r2SCAN gives tetragonal K<sub>2</sub>PdPuO<sub>6</sub> [I4/mmm, tetragonal] an energy above hull of 92 meV/atom, a cohesive energy of 4.42 eV/atom, a states at Fermi level of 0.30 per eV per atom, an unenhanced Sommerfeld coefficient of 7.0 mJ/(mol K²), a density of 5.75 g/cm³ and a formation energy with spin-orbit coupling of -1.867 eV/atom.
r2SCAN predicts that tetragonal CaAl<sub>2</sub>Te<sub>4</sub> [I422, tetragonal] has an entropy at 298.15 K of 281.26 J/(mol K).
r2SCAN gives orthorhombic La<sub>2</sub>Al<sub>3</sub>Sn<sub>3</sub> [Pmmm, orthorhombic] an energy above hull of 109 meV/atom, a cohesive energy of 3.97 eV/atom, a states at Fermi level of 0.56 per eV per atom, an unenhanced Sommerfeld coefficient of 10.56 mJ/(mol K²), a density of 5.95 g/cm³ and a formation energy with spin-orbit coupling of -0.424 eV/atom.
PBEsol+DMFT gives hexagonal BaPdAs (11-20) [P-6m2, hexagonal] (10.8 Å thick film) an electronic heat capacity coefficient γ of 5.250 mJ/(mol K²).
r2SCAN predicts that amorphous CoNbW (atomic ratio Co:Nb:W = 69:17:14) (remark: a learned potential made the glass) has a vibrational entropy at 300 K of 3.85 k_B per atom and a zero-point energy of 33.5 meV/atom.
r2SCAN predicts that tetragonal Zr<sub>4</sub>NbC<sub>5</sub> [I4/mmm, tetragonal] has an energy above hull of 17 meV/atom, a cohesive energy of 7.66 eV/atom, a states at Fermi level of 0.21 per eV per atom, an unenhanced Sommerfeld coefficient of 5.0 mJ/(mol K²) and a density of 6.78 g/cm³.
r2SCAN predicts that orthorhombic BaLaAg<sub>10</sub> [Pmmm, orthorhombic] has an energy above hull of 21 meV/atom, a cohesive energy of 3.05 eV/atom, a states at Fermi level of 0.47 per eV per atom, an unenhanced Sommerfeld coefficient of 13.4 mJ/(mol K²) and a density of 8.54 g/cm³.
r2SCAN gives CaZrCo4P4 [P4/mmm] an energy above hull of 26 meV/atom, a cohesive energy of 4.91 eV/atom, a states at Fermi level of 0.31 per eV per atom, an unenhanced Sommerfeld coefficient of 7.2 mJ/(mol K²) and a density of 6.14 g/cm³.